DFT results

PBEsol gives Cd2Ge2AsP3 (space group C2) (-2% uniaxial strain along [100]) a lowest ω_opt(Γ) (< 0 if imaginary) of 52.17 cm⁻¹. MACE-MPA-0 (machine-learned potential) gives Ta3Cu2 (space group No. 164) a lowest ω_opt(Γ) (< 0 if imaginary) of 60.55 cm⁻¹. HSE06 predicts that Zn2AgNiSr (space group No. 63) has a lowest ω_opt(Γ) (< 0 if imaginary) of 56.79 cm⁻¹. r²SCAN+D3(BJ) predicts that BiSbTe5 (space group No. 8) (uniaxial strain ε = -3% along [010]) has a lowest ω_opt(Γ) (< 0 if imaginary) of 31.71 cm⁻¹.